| Crystal | Symmetry | System | Method | Remark | Result |
|---|---|---|---|---|---|
| CoIrSb2 | P-3m1 | - | DFT-HSE06 | - | largest sphere-integrated Co moment magnitude 1.80 Bohr magnetons |
| Sn2VNb5 | P-4m2 | - | DFT-r2SCAN | - | avg. Bader vol. (Nb) 17.5 Å3; avg. Bader vol. (V) 13.6 Å3; avg. Bader vol. (Sn) 22.6 Å3 |
| sodium yttrium borohydride | Cmcm | electron transport | r2SCAN + spin-orbit coupling | - | S at carrier concentration 1e+18 cm⁻³ and T = 300 K -566 uV/K; S at carrier concentration 1e+19 cm⁻³ and T = 300 K -368 uV/K; S at carrier concentration 1e+20 cm⁻³ and T = 300 K -175 uV/K; S at carrier concentration 1e+21 cm⁻³ and T = 300 K -47 uV/K |
| RhAsSe | P213 | - | DFT-PBEsol | without LO-TO splitting | maximum zone-center phonon frequency (no LO-TO splitting) 277 cm-1 |